PdPt4Ga2Al [Pbam] was studied in PBE, where its B0 equals 181 GPa.

TiTaCN [P4/mmm] was studied in PBEsol, where its direction-averaged resistivity scaling figure of merit (ρ0λ) equals 7.087 10⁻¹⁶ Ω m², its bulk resistivity × MFP, basal plane equals 7.168 10⁻¹⁶ Ω m², its ρ × λ parallel to the c axis equals 6.930 10⁻¹⁶ Ω m², its ν_VRH equals 0.236, its polycrystalline longitudinal elastic wave velocity vl equals 7.561 km s⁻¹ and its aggregate shear-wave velocity VS equals 4.442 km s⁻¹.

Within r2SCAN+U+rVV10, tetragonal Tl2TiCl5 [P4/mmm] is found to have a density of 4.55 g/cm^3 and an E_compound − E_competing phases of 35 meV per atom.

Within r2SCAN+rVV10, trigonal Bi2Sn2S5 [P-3m1] is found to have an electron effective mass m* of 0.28 m_e.